{"compound": "orthorhombic Ca2MgSbAs", "space_group": "Cmc2_1", "method": "r2SCAN+rVV10", "specific heat at constant volume at 298 K [J g⁻¹ K⁻¹]": 0.391}
{"compound": "monoclinic La4N2S3", "space_group": "C2/c", "method": "r²SCAN", "specific heat at constant volume at 298 K [J g⁻¹ K⁻¹]": 0.297}
{"compound": "monoclinic Ag2F5", "space_group": "C2/m", "method": "r²SCAN", "specific heat at constant volume at 298 K [J g⁻¹ K⁻¹]": 0.488}
{"compound": "cuprite (Cu2O)", "method": "r²SCAN", "specific heat at constant volume at 298 K [J g⁻¹ K⁻¹]": 0.430}
{"compound": "cubic Co2MnSe4", "space_group": "Fd-3m", "method": "r²SCAN", "specific heat at constant volume at 298 K [J g⁻¹ K⁻¹]": 0.330}
{"compound": "trigonal YAlTeO6", "space_group": "P-31c", "method": "r²SCAN", "specific heat at constant volume at 298 K [J g⁻¹ K⁻¹]": 0.465}
{"compound": "Rb3V2Br9", "space_group": "P63/mmc", "method": "r2SCAN+U+rVV10", "specific heat at constant volume at 298 K [J g⁻¹ K⁻¹]": 0.314}
{"compound": "monoclinic FeU2S5", "space_group": "C2/c", "method": "r²SCAN", "specific heat at constant volume at 298 K [J g⁻¹ K⁻¹]": 0.267}